Calculated properties

BaSn (Cmcm) by r2SCAN → Drude plasma energy 1.6 eV, square root of the mean-square Fermi velocity 0.41 ×10⁶ m/s, logarithmic moment ω$_{ln}$ of the Eliashberg function 8.2 meV, coupling-weighted RMS phonon energy 10 meV, electron-phonon coupling constant λ times mean square phonon energy 15 meV², energy below which phonons contribute 50% of the EPC constant λ 9.2 meV
ScPt$_{5}$Si (P4/mmm) by r2SCAN → Drude plasma energy 4.5 eV, square root of the mean-square Fermi velocity 0.62 ×10⁶ m/s, D(E$_{F}$) including both spins 0.31 per eV per atom, electron-phonon coupling strength 0.17, λ$_{tr}$ 0.18, energy below which phonons contribute 50% of the transport coupling constant λ$_{tr}$ 13 meV